DFT results

Crystal, Space group, Method, Result
Sc5TiIr6, Immm, DFT-r2SCAN, L* value 74; CIE a* 6; CIE 1976 b* coordinate 10; chroma in the CIE L*a*b* colour space 12
telluronevskite (Bi₃Se₂Te), -, r²SCAN+rVV10, L* value 80; CIE a* -2; CIE 1976 b* coordinate -5; chroma in the CIE L*a*b* colour space 6
Hf2Rh2Ag, P4/mbm, DFT-r2SCAN, L* value 74; CIE a* 0.00; CIE 1976 b* coordinate 5; chroma in the CIE L*a*b* colour space 5
AsAuSb₂, "Pmm2, orthorhombic", DFT-r2SCAN, L* value 91; CIE a* -2; CIE 1976 b* coordinate 0.00; chroma in the CIE L*a*b* colour space 2
Au₂IrMg₄, "R3̄m, rhombohedral", DFT-r2SCAN, L* value 82; CIE a* -3; CIE 1976 b* coordinate -4; chroma in the CIE L*a*b* colour space 5
La₃Ni₂Sn₄, "C2/m, monoclinic", DFT-r2SCAN, L* value 72; CIE a* -1; CIE 1976 b* coordinate 1; chroma in the CIE L*a*b* colour space 2
AlAuV₂, "I4/mmm, tetragonal", DFT-r2SCAN, L* value 77; CIE 1976 b* coordinate -6; chroma in the CIE L*a*b* colour space 6
Ag₄AlMg₃, "I4/mmm, tetragonal", DFT-r2SCAN, L* value 86; CIE a* -4; CIE 1976 b* coordinate -8; chroma in the CIE L*a*b* colour space 9
PdSnAs, P21/c, DFT-r2SCAN, L* value 80; CIE a* 0.00; CIE 1976 b* coordinate 0.00; chroma in the CIE L*a*b* colour space 0.00
CaRh₂SrZn, "Imm2, orthorhombic", DFT-r2SCAN, L* value 75; CIE a* 0.00; CIE 1976 b* coordinate 5; chroma in the CIE L*a*b* colour space 5
Nb₂TaW₅, "I4/mmm, tetragonal", DFT-r2SCAN, L* value 78; CIE a* 3; CIE 1976 b* coordinate 1; chroma in the CIE L*a*b* colour space 3
Au₂Ba, "P6/mmm, hexagonal", DFT-r2SCAN, L* value 74; CIE a* -5; CIE 1976 b* coordinate 13; chroma in the CIE L*a*b* colour space 14